Calculated properties

Formula & Space group & System & lab value & Method & Share of the lattice thermal conductivity that is tunnelling between modes at 300 K by the Boltzmann equation in a learned potential [%] & Share of the heat-carrying phonons' scattering that is by four-phonon collisions at 300 K by the Boltzmann equation in a learned potential [%] & Free path beyond which half of the heat is carried at 300 K by the Boltzmann equation in a learned potential [nm] & Lattice thermal conductivity along a at 300 K by the Boltzmann equation in a learned potential [W/(m K)] & Lattice thermal conductivity along b at 300 K by the Boltzmann equation in a learned potential [W/(m K)] & Lattice thermal conductivity along c at 300 K by the Boltzmann equation in a learned potential [W/(m K)] \\
\hline
CuAlO$_{2}$ & R-3m & temperature: 300 & thermal conductivity 3.5 W/(m K) (delafossite, 298 K, bulk material), thermal conductivity 3.5 W/(m K) (delafossite, 298 K) & Boltzmann equation in PET-MAD, on a structure that the potential relaxed and DFT didn't & 0.30 & 7.8 & 98.5 & 51.64 & 51.64 & 81.02 \\
BeAl4S7 & C2 & temperature: 300 & - & Boltzmann equation in PET-MAD, on a structure that the potential relaxed and DFT didn't & 0.71 & 5.4 & 135.4 & 18.20 & 15.69 & 18.43 \\